Calculated properties

Compound, Symmetry, System, Functional, Average DOS within approximately ±0.2 eV of the Fermi level [states/eV per atom]
Ta2PdS6, C2/m, +2% biaxial strain in the (100) plane, vdW-DF-C09, 0.109